AgI$_{2}$ (space group C2/m, #12) was studied in r²SCAN+rVV10, where its net spin moment equals 0.00 μ_B/atom.
Experimentally, FeAlO3 (orthorhombic, Pna21) has a saturation moment per atom of 0.08 μB (powder, approximate, spontaneous magnetization per Fe). Within r²SCAN+U, FeAlO3 (space group R-3) is found to have a net spin moment of 0.00 μ_B/atom.